Calculated properties

Task: estimate the r²SCAN+rVV10 result for C₄H₉NaO₇ (P1̄, triclinic).
Answer: elastic constant (C44) 4.2 GPa, elastic constant (C55) 10.7 GPa, elastic constant (C66) 3.2 GPa, elastic constant (C14) 0.2 GPa, elastic constant (C15) 2.1 GPa and elastic constant (C16) 0.9 GPa

Task: estimate the r²SCAN+rVV10 result for CdBr₂(0001) [P6₃mc] [4H polytype] grown on Al₂O₃(0001) [R3̄c].
Answer: work of separation 0.33 J/m², shortest distance across 2.64 Å and interface dipole -0.54 eV